Simulation summary

Crystal  Space group  Functional  Cell volume V (8 atoms) [Å³]  Volume per atom [Å³]
TaTi3Si3Ge  Pm  PET-OMAD-S (machine-learned potential)  118.8  14.85